* LiOsO2F2 (space group P21/c), 189Os Mössbauer spectrum: r2SCAN meta-GGA Os IS (vs. 189Ir source) 0.10 mm/s
* Os2Bi5O12 (space group C2/m), Os-189 Moessbauer spectrometry: r2SCAN meta-GGA Os IS (vs. 189Ir source) 0.46 mm/s
* OsCaO3 (space group Pnma), Os-189 Moessbauer spectrometry: r2SCAN meta-GGA Os IS (vs. 189Ir source) 1.14 mm/s